## Ca$_2$AuBi intermetallic [#123]
r²SCAN+rVV10 results
quadrupole coupling size (Bi): 176 MHz
highest NQR line (Bi): 29.4 MHz

## lanthanum magnesium silicide (LaMg$_4$Si$_2$) [#136]
DFT (r2SCAN) results
quadrupole coupling size (Mg): 2.13 MHz
highest NQR line (Mg): 0.631 MHz
field gradient Vzz (Si): 2.24 ×10²¹ V/m²
field gradient's asymmetry (Si): 0.17

## barium neodymium zinc sulfide (BaNd$_2$ZnS$_5$) [#140]
DFT (r2SCAN) results
quadrupole coupling size (Zn): 8.78 MHz
highest NQR line (Zn): 2.63 MHz

## Hf$_3$RhCu$_2$Al$_3$ intermetallic [#189]
DFT (r2SCAN) results
quadrupole coupling size (Al): 3.96 MHz
highest NQR line (Al): 1.17 MHz

## Ac$_2$PH$_2$Cl [#164]
DFT (r2SCAN) results
quadrupole coupling size (H): 0.020 MHz
highest NQR line (H): 0.015 MHz
field gradient Vzz (Cl): 1.37 ×10²¹ V/m²
field gradient's asymmetry (Cl): 0.00
quadrupole coupling size (Cl): 2.71 MHz
highest NQR line (Cl): 1.36 MHz

## cesium potassium lithium hydride (CsKLiH$_3$) [#11]
DFT (r2SCAN) results
quadrupole coupling size (K): 1.73 MHz
highest NQR line (K): 0.955 MHz
field gradient Vzz (Li): -0.22 ×10²¹ V/m²
field gradient's asymmetry (Li): 0.76
quadrupole coupling size (Li): 0.216 MHz
highest NQR line (Li): 0.118 MHz

## C10H12N2O10Zn2 [P21/c]
r²SCAN+rVV10 results
quadrupole coupling size (Zn): 4.36 MHz
highest NQR line (Zn): 1.27 MHz

## CoPdPt intermetallic [#63]
DFT (r2SCAN) results
quadrupole coupling size (Pd): 38.1 MHz
highest NQR line (Pd): 11.4 MHz

## LaMg$_2$In$_2$ intermetallic [#139]
DFT (r2SCAN) results
quadrupole coupling size (Mg): 3.32 MHz
highest NQR line (Mg): 0.996 MHz
field gradient Vzz (In): 2.24 ×10²¹ V/m²
field gradient's asymmetry (In): 0.00
quadrupole coupling size (In): 41.9 MHz
highest NQR line (In): 6.98 MHz

## Ca$_2$Pt$_4$Sn$_3$Bi intermetallic [#115]
DFT (r2SCAN) results
quadrupole coupling size (Bi): 299 MHz
highest NQR line (Bi): 49.9 MHz

## delafossite copper(I) aluminate [#166]
DFT (r2SCAN) results
quadrupole coupling size (Al): 3.42 MHz
highest NQR line (Al): 1.03 MHz
field gradient Vzz (O): 3.42 ×10²¹ V/m²
field gradient's asymmetry (O): 0.00
quadrupole coupling size (O): 2.12 MHz
highest NQR line (O): 0.636 MHz

## CuCoPdO4 [Imma]
r²SCAN+U results
quadrupole coupling size (Co): 17.3 MHz
highest NQR line (Co): 3.69 MHz

## C$_{18}$H$_{16}$N$_2$S$_2$ [#14]
r²SCAN+rVV10 results
quadrupole coupling size (S): 38.2 MHz
highest NQR line (S): 20.9 MHz

## barium nickel scandium sulfide (BaNiSc$_2$S$_4$) [#63]
DFT (r2SCAN) results
quadrupole coupling size (Ni): 11.1 MHz
highest NQR line (Ni): 5.56 MHz
field gradient Vzz (Sc): -1.44 ×10²¹ V/m²
field gradient's asymmetry (Sc): 0.99
quadrupole coupling size (Sc): 7.67 MHz
highest NQR line (Sc): 1.47 MHz

## Ba$_2$Au$_4$ZnIn$_3$ intermetallic [#115]
DFT (r2SCAN) results
quadrupole coupling size (Zn): 14.5 MHz
highest NQR line (Zn): 4.35 MHz

## Ta2MnNi9 [P4/mmm]
DFT (r2SCAN) results
quadrupole coupling size (Mn): 2.58 MHz
highest NQR line (Mn): 0.774 MHz

## Na2InSbSe4 [P2/m]
r²SCAN+rVV10 results
quadrupole coupling size (Sb): 15.4 MHz
highest NQR line (Sb): 4.47 MHz

## manganese cobalt gallium nitride (Mn$_4$CoGaN$_2$) [#187]
DFT (r2SCAN) results
quadrupole coupling size (Ga): 46.9 MHz
highest NQR line (Ga): 23.7 MHz
field gradient Vzz (N): -0.85 ×10²¹ V/m²
field gradient's asymmetry (N): 0.14
quadrupole coupling size (N): 0.421 MHz
highest NQR line (N): 0.330 MHz

## HfZr$_2$Co intermetallic [#62]
DFT (r2SCAN) results
quadrupole coupling size (Zr): 24.6 MHz
highest NQR line (Zr): 7.21 MHz
field gradient Vzz (Co): 7.99 ×10²¹ V/m²
field gradient's asymmetry (Co): 0.22
quadrupole coupling size (Co): 81.2 MHz
highest NQR line (Co): 17.3 MHz

## AuGeAs [#5]
DFT (r2SCAN) results
quadrupole coupling size (As): 81.5 MHz
highest NQR line (As): 41.3 MHz

## Fr$_6$PoO$_6$ [#148]
r²SCAN+rVV10 results
quadrupole coupling size (O): 7.79 MHz
highest NQR line (O): 2.34 MHz

## KDy(C2O4)(SO4)·H2O [P21/c]
r²SCAN+rVV10 results
quadrupole coupling size (S): 2.44 MHz
highest NQR line (S): 1.32 MHz

## HfCoIr intermetallic [#74]
DFT (r2SCAN) results
quadrupole coupling size (Co): 61.8 MHz
highest NQR line (Co): 13.2 MHz

## orthorhombic AlAgNa2As2 [Ibam]
DFT (r2SCAN) results
quadrupole coupling size (As): 22.0 MHz
highest NQR line (As): 11.1 MHz